- trigonal Eu2H3Cl (P-3m1), absolute temperature 300 K: r²SCAN cubic forces at classical thermal displacements percent of harmonic 20, four phonon percent of heat carrying phonons scattering 17, tunnelling percent of conductivity 4
- 2H-CuYO2, absolute temperature 300 K: r²SCAN cubic forces at classical thermal displacements percent of harmonic 19, four phonon percent of heat carrying phonons scattering 13, tunnelling percent of conductivity 1
- α-molybdenum trioxide, absolute temperature 600 K: r²SCAN+rVV10 cubic forces at classical thermal displacements percent of harmonic 20, four phonon percent of heat carrying phonons scattering 19, tunnelling percent of conductivity 11
- orthorhombic Al2Fe3Si4 (Cmcm), absolute temperature 600 K: r²SCAN cubic forces at classical thermal displacements percent of harmonic 19, four phonon percent of heat carrying phonons scattering 8, tunnelling percent of conductivity 15